Calculated properties

compound & symmetry & theory & electron band mass [m_e] \\
\hline
tetragonal Li2RaSe2 & I4/mmm & r²SCAN & 0.56 \\